DFT results

Crystal; Space group; Method; Result
SrZn₆Ga₂; P4/mmm; DFT-r2SCAN; "unscreened plasma energy of the conduction electrons 6.48 eV; minimum unscreened ħω_p over polarizations 6.32 eV; lowest-energy plasmon 12.37 eV; negative of the ratio of the real to the imaginary part of the permittivity at 633 nm 0.06; fraction of incident sunlight absorbed by an opaque specimen 31 %; daylight transmission at 10 nm thickness 12 %"
Y5Sn13; Immm; DFT-r2SCAN; "unscreened plasma energy of the conduction electrons 3.91 eV; minimum unscreened ħω_p over polarizations 1.95 eV; lowest-energy plasmon 14.00 eV; negative of the ratio of the real to the imaginary part of the permittivity at 633 nm 0.38; fraction of incident sunlight absorbed by an opaque specimen 32 %; daylight transmission at 10 nm thickness 19 %"
ZrAuGaSn; Pmmm; DFT-r2SCAN; "unscreened plasma energy of the conduction electrons 5.39 eV; minimum unscreened ħω_p over polarizations 4.74 eV; lowest-energy plasmon 14.15 eV; fraction of incident sunlight absorbed by an opaque specimen 40 %; daylight transmission at 10 nm thickness 17 %; hyperbolic spectral bandwidth Δ(ħω) 0.00 eV"
Ta₅Ga₃; I4/mcm; DFT-r2SCAN; "unscreened plasma energy of the conduction electrons 2.74 eV; minimum unscreened ħω_p over polarizations 2.03 eV; lowest-energy plasmon 20.40 eV; fraction of incident sunlight absorbed by an opaque specimen 45 %; daylight transmission at 10 nm thickness 23 %; hyperbolic spectral bandwidth Δ(ħω) 0.00 eV"
Ni₂Al₉; P2₁/c; DFT-r2SCAN; "unscreened plasma energy of the conduction electrons 4.83 eV; minimum unscreened ħω_p over polarizations 4.25 eV; lowest-energy plasmon 17.31 eV; negative of the ratio of the real to the imaginary part of the permittivity at 633 nm 0.28; fraction of incident sunlight absorbed by an opaque specimen 28 %; daylight transmission at 10 nm thickness 9 %"
TiNb5C5; C2/m; DFT-r2SCAN; "unscreened plasma energy of the conduction electrons 3.62 eV; minimum unscreened ħω_p over polarizations 3.13 eV; lowest-energy plasmon 22.81 eV; fraction of incident sunlight absorbed by an opaque specimen 45 %; daylight transmission at 10 nm thickness 22 %; hyperbolic spectral bandwidth Δ(ħω) 0.00 eV"
Sr₂CaPd₃Bi₄; P4̄m2; r2SCAN+rVV10; "unscreened plasma energy of the conduction electrons 2.78 eV; minimum unscreened ħω_p over polarizations 1.66 eV; lowest-energy plasmon 11.84 eV; fraction of incident sunlight absorbed by an opaque specimen 51 %; daylight transmission at 10 nm thickness 42 %; hyperbolic spectral bandwidth Δ(ħω) 0.00 eV"
BaLaPd₂Sb₂; P3̄m1; r2SCAN+rVV10; "unscreened plasma energy of the conduction electrons 3.25 eV; minimum unscreened ħω_p over polarizations 0.49 eV; lowest-energy plasmon 11.69 eV; fraction of incident sunlight absorbed by an opaque specimen 55 %; daylight transmission at 10 nm thickness 45 %; hyperbolic spectral bandwidth Δ(ħω) 0.13 eV"
V₁₂Rh₃Pt; Pmmm; DFT-r2SCAN; "unscreened plasma energy of the conduction electrons 3.42 eV; minimum unscreened ħω_p over polarizations 3.33 eV; lowest-energy plasmon 10.87 eV; negative of the ratio of the real to the imaginary part of the permittivity at 633 nm 0.32; fraction of incident sunlight absorbed by an opaque specimen 32 %; daylight transmission at 10 nm thickness 12 %"
TaCoRu; P6₃/mmc; DFT-r2SCAN; "unscreened plasma energy of the conduction electrons 4.07 eV; minimum unscreened ħω_p over polarizations 3.89 eV; lowest-energy plasmon 11.27 eV; fraction of incident sunlight absorbed by an opaque specimen 42 %; daylight transmission at 10 nm thickness 13 %; hyperbolic spectral bandwidth Δ(ħω) 0.00 eV"
YPt8Sb2; C2/m; DFT-r2SCAN; "unscreened plasma energy of the conduction electrons 3.33 eV; minimum unscreened ħω_p over polarizations 2.42 eV; negative of the ratio of the real to the imaginary part of the permittivity at 633 nm 0.14; fraction of incident sunlight absorbed by an opaque specimen 39 %; daylight transmission at 10 nm thickness 25 %; hyperbolic spectral bandwidth Δ(ħω) 0.00 eV"
Ca₂AgAl₄Si₃; P4̄m2; DFT-r2SCAN; "unscreened plasma energy of the conduction electrons 4.61 eV; minimum unscreened ħω_p over polarizations 1.78 eV; lowest-energy plasmon 14.06 eV; fraction of incident sunlight absorbed by an opaque specimen 39 %; daylight transmission at 10 nm thickness 21 %; hyperbolic spectral bandwidth Δ(ħω) 0.71 eV"
GaSbS; Cmc2₁; r2SCAN+rVV10; "unscreened plasma energy of the conduction electrons 5.19 eV; minimum unscreened ħω_p over polarizations 0.49 eV; lowest-energy plasmon 2.97 eV; threshold photon energy ħω_ib for interband absorption 0.42 eV; photon-energy span of the clear window above the plasmon 0.00 eV; fraction of incident sunlight absorbed by an opaque specimen 43 %"
La₂IrGa₃; Fmmm; DFT-r2SCAN; "unscreened plasma energy of the conduction electrons 2.70 eV; minimum unscreened ħω_p over polarizations 2.13 eV; lowest-energy plasmon 12.95 eV; negative of the ratio of the real to the imaginary part of the permittivity at 633 nm 0.26; fraction of incident sunlight absorbed by an opaque specimen 43 %; daylight transmission at 10 nm thickness 39 %"
FeNi₂InN; P4/mmm; DFT-r2SCAN; "unscreened plasma energy of the conduction electrons 2.78 eV; minimum unscreened ħω_p over polarizations 2.72 eV; lowest-energy plasmon 14.88 eV; fraction of incident sunlight absorbed by an opaque specimen 54 %; daylight transmission at 10 nm thickness 32 %; hyperbolic spectral bandwidth Δ(ħω) 0.00 eV"
Hf3AuC; Cmcm; DFT-r2SCAN; "unscreened plasma energy of the conduction electrons 3.08 eV; minimum unscreened ħω_p over polarizations 2.09 eV; lowest-energy plasmon 16.10 eV; negative of the ratio of the real to the imaginary part of the permittivity at 633 nm 0.08; fraction of incident sunlight absorbed by an opaque specimen 47 %; daylight transmission at 10 nm thickness 31 %"
TiRh₂Ir; P4/mmm; DFT-r2SCAN; "unscreened plasma energy of the conduction electrons 6.24 eV; minimum unscreened ħω_p over polarizations 6.01 eV; lowest-energy plasmon 9.69 eV; fraction of incident sunlight absorbed by an opaque specimen 34 %; daylight transmission at 10 nm thickness 8 %; hyperbolic spectral bandwidth Δ(ħω) 0.00 eV"
ordered CaCu₂In₀.₅Ga₁.₅; P4̄m2; DFT-r2SCAN; "unscreened plasma energy of the conduction electrons 5.68 eV; minimum unscreened ħω_p over polarizations 3.88 eV; lowest-energy plasmon 12.69 eV; negative of the ratio of the real to the imaginary part of the permittivity at 633 nm 0.83; fraction of incident sunlight absorbed by an opaque specimen 27 %; daylight transmission at 10 nm thickness 31 %"
SrPt₂Al₂; P4/nmm; DFT-r2SCAN; "unscreened plasma energy of the conduction electrons 4.93 eV; minimum unscreened ħω_p over polarizations 3.54 eV; lowest-energy plasmon 12.06 eV; negative of the ratio of the real to the imaginary part of the permittivity at 633 nm 0.84; fraction of incident sunlight absorbed by an opaque specimen 31 %; daylight transmission at 10 nm thickness 34 %"
Sc₄SnSbTe₂; P2/m; r2SCAN+rVV10; "unscreened plasma energy of the conduction electrons 3.39 eV; minimum unscreened ħω_p over polarizations 3.32 eV; lowest-energy plasmon 15.92 eV; fraction of incident sunlight absorbed by an opaque specimen 58 %; daylight transmission at 10 nm thickness 37 %; hyperbolic spectral bandwidth Δ(ħω) 0.00 eV"
MgHf₃Zn₄; Pmmm; DFT-r2SCAN; "unscreened plasma energy of the conduction electrons 3.09 eV; minimum unscreened ħω_p over polarizations 2.78 eV; lowest-energy plasmon 15.20 eV; fraction of incident sunlight absorbed by an opaque specimen 43 %; daylight transmission at 10 nm thickness 20 %; hyperbolic spectral bandwidth Δ(ħω) 0.00 eV"
ZrNiRuZn; Pmmm; DFT-r2SCAN; "unscreened plasma energy of the conduction electrons 2.98 eV; minimum unscreened ħω_p over polarizations 2.78 eV; lowest-energy plasmon 15.98 eV; fraction of incident sunlight absorbed by an opaque specimen 42 %; daylight transmission at 10 nm thickness 13 %; hyperbolic spectral bandwidth Δ(ħω) 0.00 eV"
RuRhAl₂; P4/mmm; DFT-r2SCAN; "unscreened plasma energy of the conduction electrons 5.97 eV; minimum unscreened ħω_p over polarizations 5.90 eV; lowest-energy plasmon 20.98 eV; negative of the ratio of the real to the imaginary part of the permittivity at 633 nm 0.01; fraction of incident sunlight absorbed by an opaque specimen 43 %; daylight transmission at 10 nm thickness 38 %"
CsCl-type YSb; Pm3̄m; r2SCAN+rVV10; "unscreened plasma energy of the conduction electrons 3.79 eV; lowest-energy plasmon 15.35 eV; fraction of incident sunlight absorbed by an opaque specimen 50 %; daylight transmission at 10 nm thickness 36 %; mean imaginary part of the interband dielectric function from 800 to 2500 nm 20"